Q: What does r²SCAN give for Ba3LaSn4O12 (Im-3m)?
A: The contrast of the reflectance between polarisations at 633 nm is 0 points, the mean ε2 of the transitions between bands from 800 to 2500 nm is 0.5, the mean absorption of a small sphere in water from 700 to 1350 nm is 28.7 μm² per μm³ and the mean absorption of a small sphere in water from 400 to 700 nm is 0.8 μm² per μm³.

Q: What does r²SCAN give for Hg2TeF5 (Cm) (wavelength: 633, thickness: 10)?
A: The contrast of the reflectance between polarisations at 633 nm is 56 points.